Calculated properties

r²SCAN with the gap of G0W0 from r²SCAN, with independent particles run on MgNbVIr3Sb3 (Cm), gap: G0W0, wavelength: 365, period: 100, width: 30, height: 150 finished: film's refractive index n at 365 nm = 3.63, film's extinction coefficient k at 365 nm = 2.47